| formula | space group | system | observed | theory | remark | result |
|---|---|---|---|---|---|---|
| Ba$_{2}$Pt$_{7}$Al$_{12}$ | P$\bar{6}$, No. 174 | - | - | r2SCAN | - | states at the Fermi level per eV per atom of its element (Ba 5d) 0.40; states at the Fermi level per eV per atom of its element (Pt 5d) 0.19; states at the Fermi level per eV per atom of its element (Al 3p) 0.37 |
| CrMnAl$_{2}$ | P4mm, No. 99 | - | - | r2SCAN | - | log moment slope with log volume 1.63; hydrostatic bulk modulus 93.1 GPa |
| Ca$_{6}$Ag$_{5}$Sb | Immm, No. 71 | - | - | r2SCAN | - | interband ε2 (0.5 eV) 57; interband ε2 (0.75 eV) 36; interband ε2 (1 eV) 28; interband ε2 (1.25 eV) 17; interband ε2 (1.5 eV) 11; interband ε2 (2 eV) 11 |
| barium zirconium oxide | Cmmm, No. 65 | - | BaZrO3 (Pm-3m): formation enthalpy -1779.5 kJ/mol (298 K) | r2SCAN | - | energy of formation -3.49 eV/atom |
| Li4CoFeS4 | P1 | compare: mixture | - | PBEsol | - | volume in PBEsol 14.91 Å³ per atom; formation energy in PBEsol -0.854 eV per atom; largest moment on an atom in PBEsol 2.14 μB |
| CaAu$_{5}$ contact to AlGaN$_{2}$(0001) | - | - | - | r2SCAN | - | interface energy 0.90 J/m² |
| PbSnTe$_{2}$ | Amm2, No. 38 | ultrathin sheet, layer number N = 1 | - | rev-vdW-DF2 | - | cleavage energy 0.43 J/m2 |
| film of TiN(100) [Fm$\bar{3}$m] on ZnS(110) [F$\bar{4}$3m] | - | - | - | r²SCAN+rVV10 | - | shortest distance across 2.64 Å; interface dipole -1.19 eV |
| Sc$_{2}$LiAgSe$_{4}$ | Ima2, No. 46 | - | - | r2SCAN | - | hole mass (harmonic mean over directions) 0.592 m_e; energy of mixing from ScAgSe2 and ScLiSe2 in the P-421m structure 0.167 meV/atom |
| Ho$_{4}$Si$_{3}$B$_{8}$ | P4/mbm, No. 127 | - | - | r2SCAN | - | volume 13.0 Å³/atom |
| InGa$_{3}$As$_{4}$ | Amm2, No. 38 | - | - | r²SCAN+D3(BJ) | doubtful: it includes the strain energy of another functional's geometry | energy of mixing from InAs and GaAs in the P42/mnm structure 20.51 meV/atom |
| C$_{18}$H$_{12}$Br$_{4}$ | P$\bar{1}$, No. 2 | - | - | r²SCAN+D3(BJ) | doubtful | mean electron mass 0.63 m_e |